Simulation summary

Calculations on trigonal GaAlP2 (P3m1) with PET-OMAD-S+D3(BJ) (machine-learned potential) yield a unit cell volume of 79.04 Å³ and a number of formula units Z of 1.

Calculations on tetragonal TiTaNiCu2 (P4/nmm) with r2SCAN meta-GGA yield a unit cell volume of 136.0 Å³, a number of atoms in the cell of 10 and a volume per atom of 13.60 Å³.

With r2SCAN meta-GGA, we obtain for cubic PaNiSn (F-43m) a unit cell volume (Z = 4) of 262.2 Å³ and a volume per atom of 21.85 Å³.

Calculations on orthorhombic CaZnCu4 (Cmmm) with DFT (PBEsol) yield a unit cell volume of 179.6 Å³ and a number of atoms in the cell of 12.

Calculations on monoclinic La3YLu2Se3S3 (Cm) with HSE06 hybrid DFT yield a unit cell volume of 573.3 Å³ and a number of atoms in the cell of 24.

Calculations on Ba3IrO5 (P4bm) with r2SCAN meta-GGA yield a unit cell volume of 328.7 Å³ and a number of atoms in the cell of 18.

Calculations on orthorhombic ScRhSn (Pnma) with HSE06 hybrid DFT yield a unit cell volume (Z = 4) of 231.1 Å³.

Calculations on rhombohedral AsGaSe2Te (R3m) with PBE+D3(BJ) yield a unit cell volume (hexagonal axes, 15 atoms) of 349.2 Å³.

With HISS, we obtain for Ca4Ni4Si3Ge (R3) a unit cell volume (hexagonal axes) of 686.0 Å³ and a number of atoms in the cell of 36.

Calculations on cubic Ba2UCrO6 (Fm-3m) with r2SCAN meta-GGA yield a unit cell volume of 574.5 Å³ and a number of formula units Z of 4.

With r2SCAN+rVV10, we obtain for trigonal CsLi2Bi (P-3m1) a unit cell volume (8 atoms) of 255.4 Å³.

Calculations on KOs2O6 (Fd-3m) with r2SCAN+rVV10 yield a unit cell volume (72 atoms) of 1017 Å³.